Compound; Symmetry; Theory; Calculated smallest direct gap [eV]; Calculated E_gap with SO coupling [eV]
C14H4S12; P-1; HSE06; 2.02; 1.98